Simulation summary

monoclinic AlGaTe₂ (aluminum gallium telluride) in #8 was studied in r2SCAN+rVV10 (remark: doubtful), where its electron effective mass equals 0.27 m₀.

Within EV93, AgCuZnSiTe4 in I-4 is found to have an electron effective mass of 0.09 m₀.

Within OFR2, CuIn5S4Se4 in P-42m is found to have an electron effective mass of 0.12 m₀.

C11H24Cl6Tl2Te2 in P-1 was studied in rVV10, where its electron effective mass equals 1.48 m₀.

RbBr in R3m was studied in r2SCAN+D3(BJ)-ATM, where its electron effective mass equals 0.39 m₀.

triclinic Cu₂CdTiSeS₃ in #1 was studied in LDA, where its electron effective mass equals 0.73 m₀.

monoclinic YScO₄ (yttrium scandium oxide) in #8 was studied in HSE, where its electron effective mass equals 1.35 m₀.

NaNpBr4 in Imma was studied in r2SCAN+rVV10, where its electron effective mass equals 22.00 m₀.

Within GGA-PBEsol, tetragonal SnGeS₄ in #82 is found to have an electron effective mass of 0.33 m₀.

Within GGA-PBEsol, Na2PbSe2O8 in R-3m is found to have an electron effective mass of 0.57 m₀.

Within r2SCAN+D3(BJ), monoclinic SrVI₄ (strontium vanadium iodide) in #10 (remark: doubtful) is found to have an electron effective mass of 1.22 m₀.

Within r2SCAN+U+rVV10, tetragonal Cu₂MnI₄ (copper manganese iodide) in #111 is found to have an electron effective mass of 0.68 m₀.

Within GGA-PBEsol, monoclinic La₂C₂N₄BrCl in #6 (1 + 1 superlattice) (remark: doubtful) is found to have an electron effective mass of 1.83 m₀.

rhombohedral TlInB₂O₆ in #148 (-1% biaxial strain in the (11-20) plane) was studied in r²SCAN, where its electron effective mass equals 0.47 m₀.

Within r2SCAN+rVV10, monoclinic C₁₂H₂F₈N₂S₄ in #14 is found to have an electron effective mass of 9.40 m₀.

monoclinic Sr₄GeSI₂ in #10 was studied in r2SCAN+rVV10 (remark: doubtful: the gap is so narrow that the bands may be inverted), where its electron effective mass equals 0.33 m₀.

Within TASK, rhombohedral SrGeF₆ in #166 is found to have an electron effective mass of 0.78 m₀.

Cs2BiSbTe4 in Pm (2 + 2 superlattice) was studied in r²SCAN, where its electron effective mass equals 0.17 m₀.

rhombohedral Sr₂AgAs (strontium silver arsenide) in #166 was studied in rMS-RPBEl, where its electron effective mass equals 0.27 m₀.

monoclinic C₈H₁₀ in #14 was studied in r2SCAN+rVV10, where its electron effective mass equals 2.00 m₀.

Within r2SCAN+rVV10, orthorhombic Cs₃AtO₄ in #44 is found to have an electron effective mass of 1.30 m₀.

Dy3ReO7 in C2221 was studied in r²SCAN, where its electron effective mass equals 3.70 m₀.

Within optPBE-vdW, tetragonal K₂Mg₂SbBi in #119 is found to have an electron effective mass of 0.10 m₀.

Within r2SCAN+rVV10, orthorhombic UTeO₅ in #57 is found to have an electron effective mass of 31.00 m₀.